crystal, space group, theory, result
CaZr2S4, Cmcm, r2SCAN, unscreened plasma energy of free electrons 2.36 eV; least unscreened plasma energy over polarisations 1.49 eV; lowest plasmon 1.77 eV; width of clear window above plasmon 0.00 eV; sunlight absorbed by an opaque piece 65 %; daylight through a 10 nm film 58 %
Nb2BC, Cmcm, r2SCAN, unscreened plasma energy of free electrons 4.80 eV; least unscreened plasma energy over polarisations 4.55 eV; lowest plasmon 22.61 eV; sunlight absorbed by an opaque piece 45 %; daylight through a 10 nm film 20 %; width of hyperbolic range 0.00 eV